Calculated properties

F2Mn in Pbcn, no. 60 by HSE => theoretical band gap 4.86 eV [experimental value: F2Mn (phase not stated): band gap = 9.9 eV (polymorph uncertain)]
CoFeSi2Y in I-4m2, no. 119 by r2SCAN-L => theoretical band gap 0.00 eV
(010) BrHNa2O surface in P21/m, no. 11, 7.4 Å thick by HISS+SOC => theoretical band gap 5.71 eV
PdPt4S8 in R-3m, no. 166 by r²SCAN => theoretical band gap 0.00 eV
F6Mg2Ni in P42/mnm, no. 136 by r2SCAN+U => theoretical band gap 5.53 eV
Br6DyGeRb in P312, no. 149 by HSE (remark: 4f levels left out) => theoretical band gap 4.35 eV
Mg5STe4 in Immm, no. 71 by HSE => theoretical band gap 0.93 eV
Zr2Zn3Ga in Fmmm by r²SCAN => theoretical band gap 0.00 eV